Computed values

Ta2Pt2AlIn [P-4m2] / HSE06 / polycrystalline shear modulus in the Voigt-Reuss-Hill approximation 85.69 GPa / Hill Young's modulus E_H 222.8 GPa / ΔE_mix vs. F-43m TaPtAl and F-43m TaPtIn 5.020 meV atom⁻¹ / ν (Hill average) 0.300 / polycrystalline P-wave velocity 4.810 km/s / isotropic aggregate V_S 2.571 km/s
Ta2VSi2C5 [P3m1] / PET-MAD-S 1.6 (machine-learned potential) / polycrystalline shear modulus in the Voigt-Reuss-Hill approximation 106.1 GPa / Hill Young's modulus E_H 273.6 GPa / elastic stiffness c11 376.1 GPa / elastic stiffness c12 114.9 GPa / elastic stiffness c13 138.2 GPa / elastic stiffness c33 421.1 GPa
CaAsN [P21/m] / rev-vdW-DF2 / polycrystalline shear modulus in the Voigt-Reuss-Hill approximation 34.06 GPa / Hill Young's modulus E_H 86.44 GPa / ν (Hill average) 0.269 / polycrystalline P-wave velocity 5.303 km/s / isotropic aggregate V_S 2.981 km/s / θ_D from the mean sound velocity 372.5 K
Pd2AgS3 [P-3m1] / MACE-MPA-0 (machine-learned potential) / polycrystalline shear modulus in the Voigt-Reuss-Hill approximation 7.44 GPa / Hill Young's modulus E_H 21.33 GPa / elastic stiffness c11 86.12 GPa / elastic stiffness c12 42.51 GPa / elastic stiffness c13 41.05 GPa / elastic stiffness c33 70.12 GPa
FeSbP [Pmn21], at the lattice parameters of RuSbP / SevenNet-l3i5 (machine-learned potential) / polycrystalline shear modulus in the Voigt-Reuss-Hill approximation 42.73 GPa / Hill Young's modulus E_H 99.73 GPa / ν (Hill average) 0.167 / polycrystalline P-wave velocity 4.082 km/s / isotropic aggregate V_S 2.581 km/s / θ_D from the mean sound velocity 322.6 K
CoNi3S4 [P-43m] / PBEsol / polycrystalline shear modulus in the Voigt-Reuss-Hill approximation 27.54 GPa / Hill Young's modulus E_H 71.79 GPa / elastic stiffness c11 116.3 GPa / elastic stiffness c12 33.09 GPa / elastic stiffness c44 20.77 GPa / maximum phonon frequency at Γ (simulation cell) 364.9 cm-1
La2Ag5PtAl4 [Cmmm] / PET-OMat-S (machine-learned potential) / polycrystalline shear modulus in the Voigt-Reuss-Hill approximation 35.38 GPa / Hill Young's modulus E_H 92.94 GPa / maximum phonon frequency at Γ (simulation cell) 300.3 cm-1 / ΔE_mix vs. P6/mmm LaAg3Al2 and P6/mmm LaPt3Al2 8.785 meV atom⁻¹ / ν (Hill average) 0.313 / polycrystalline P-wave velocity 4.119 km/s
Ti3WCo2Ge3 [Amm2] / SevenNet-l3i5 (machine-learned potential) / polycrystalline shear modulus in the Voigt-Reuss-Hill approximation 45.22 GPa / Hill Young's modulus E_H 124.8 GPa / ν (Hill average) 0.380 / polycrystalline P-wave velocity 5.267 km/s / isotropic aggregate V_S 2.317 km/s / θ_D from the mean sound velocity 319.2 K
Cu2C4N2H4IBr [P1] / PET-MAD-S 1.6+D3(BJ) (machine-learned potential) / polycrystalline shear modulus in the Voigt-Reuss-Hill approximation 6.73 GPa / Hill Young's modulus E_H 17.71 GPa / maximum phonon frequency at Γ (simulation cell) 3164 cm-1 / ΔE_mix vs. P-1 CuC2NH2Br and P-1 CuC2NH2I 2.192 meV atom⁻¹ / ν (Hill average) 0.316
Fe5Ge [Cmmm] / PET-OMat-S (machine-learned potential) / polycrystalline shear modulus in the Voigt-Reuss-Hill approximation 63.13 GPa / Hill Young's modulus E_H 162.6 GPa / ν (Hill average) 0.288 / polycrystalline P-wave velocity 5.069 km/s / isotropic aggregate V_S 2.765 km/s / θ_D from the mean sound velocity 403.4 K
BiSF [P3m1] / r²SCAN+D3(BJ) / polycrystalline shear modulus in the Voigt-Reuss-Hill approximation 21.28 GPa / Hill Young's modulus E_H 55.47 GPa / E − E(Pnma) 69.04 meV atom⁻¹ / ν (Hill average) 0.303
Zn4SSeTe2 [I-42m] / Stillinger-Weber (force field) / polycrystalline shear modulus in the Voigt-Reuss-Hill approximation 32.87 GPa / Hill Young's modulus E_H 87.00 GPa / elastic stiffness c11 121.9 GPa / elastic stiffness c12 73.30 GPa / elastic stiffness c13 62.66 GPa / elastic stiffness c33 103.7 GPa